Computed values

Calculations on CrIrO₆ in No. 148 (double counting: following, bands: pbesol, kelvin: 600) with PBEsol+DMFT at 600 K yield a share of the density of states projected onto magnetic ions at the poorer gap edge in dynamical mean-field theory (0 if there is no gap or a wide band sets it) of 0.00 %.
Calculations on Bi₂MnF₁₁ in No. 15 with r2SCAN+U yield a local magnetic moment on Mn of 2.43 μB.
With r2SCAN, we obtain for TiV4Ru5 in P4/mmm an ε″ (interband, 3 eV) of 34 and an ε″ (interband, 5 eV) of 13.
Calculations on ilmenite-type ZnSiO3 in R-3 with r2SCAN yield a phonon free energy F_ph(50 K) of 86 meV atom⁻¹, a phonon free energy F_ph(100 K) of 85 meV atom⁻¹, a phonon free energy F_ph(200 K) of 80 meV atom⁻¹, a phonon free energy F_ph(298 K) of 68 meV atom⁻¹, a phonon free energy F_ph(600 K) of 2 meV atom⁻¹ and a phonon free energy F_ph(1000 K) of -139 meV atom⁻¹.
Calculations on Sb₂S in No. 129 with HSE06+D3(BJ) yield an average volume per atom of 22.9 A^3/atom.
With r2SCAN, we obtain for the AlN(10-10)/ErBi interface an interface energy E_int of 1.92 J m-2.
Calculations on Na2Tl2Se3 in C2/m with r2SCAN+rVV10 yield an energy above the convex hull of 72 meV atom⁻¹, a cohesion energy of 2.85 eV/atom, a crystal density of 5.39 g/cm^3 and a formation enthalpy with spin-orbit coupling of -0.677 eV/atom.
Calculations on LaBi₃S₆ in No. 11 with HSE06+SOC yield an intrinsic thermopower at 900 K of -124 uV/K.